According to r2SCAN+rVV10, zirconium(IV) oxide [Pnma, orthorhombic] has a total spin moment of 0.00 μB per formula unit.